Crystal & Space group & Functional & Result \\
\hline
BaAuAl₂ & Cmcm, no. 63 & DFT (r2SCAN) & Al NQCC (absolute value) 6.85 MHz; highest zero-field quadrupole resonance frequency of the Al nuclei 2.05 MHz \\
BaPt₂Zn & R3̄m, no. 166 & DFT (r2SCAN) & Zn NQCC (absolute value) 28.3 MHz; highest zero-field quadrupole resonance frequency of the Zn nuclei 8.50 MHz \\
Hf₄Ni₂SbAs & Pm, no. 6 & DFT (r2SCAN) & As NQCC (absolute value) 17.0 MHz; highest zero-field quadrupole resonance frequency of the As nuclei 9.45 MHz \\
LiIrGe & P4/nmm & DFT (r2SCAN) & Ge NQCC (absolute value) 18.1 MHz; highest zero-field quadrupole resonance frequency of the Ge nuclei 3.02 MHz \\
Tutton salt Rb₂Mg(SeO₄)₂·6H₂O & - & DFT (r2SCAN) & Mg NQCC (absolute value) 4.76 MHz; highest zero-field quadrupole resonance frequency of the Mg nuclei 1.39 MHz; zz component of the Se electric-field-gradient tensor in its principal axis system -1.51 ×10²¹ V/m²; asymmetry parameter of the electric field gradient at Se 0.75 \\
C₂₄H₂₀BrNO₃ & P1, no. 1 & r2SCAN+rVV10 & Br NQCC (absolute value) 544 MHz; highest zero-field quadrupole resonance frequency of the Br nuclei 273 MHz \\
FeAl(BO3)2 & R-3 & r2SCAN+U & O NQCC (absolute value) 4.80 MHz; highest zero-field quadrupole resonance frequency of the O nuclei 1.40 MHz \\
CaGa2Se4 & Cccm & r2SCAN+rVV10 & Ga NQCC (absolute value) 9.99 MHz; highest zero-field quadrupole resonance frequency of the Ga nuclei 5.27 MHz \\
Cr₂Ni₉Pd & P4/mmm, no. 123 & DFT (r2SCAN) & Pd NQCC (absolute value) 8.16 MHz; highest zero-field quadrupole resonance frequency of the Pd nuclei 2.45 MHz \\
LaAg₆Al₂ & P4/mmm, no. 123 & DFT (r2SCAN) & Al NQCC (absolute value) 1.09 MHz; highest zero-field quadrupole resonance frequency of the Al nuclei 0.326 MHz \\
SrCuSi & P6̄m2, no. 187 & DFT (r2SCAN) & Cu NQCC (absolute value) 18.2 MHz; highest zero-field quadrupole resonance frequency of the Cu nuclei 9.08 MHz; zz component of the Si electric-field-gradient tensor in its principal axis system -0.93 ×10²¹ V/m²; asymmetry parameter of the electric field gradient at Si 0.00 \\
V₂CrRh₉ & P4/mmm, no. 123 & DFT (r2SCAN) & Cr NQCC (absolute value) 2.71 MHz; highest zero-field quadrupole resonance frequency of the Cr nuclei 1.36 MHz \\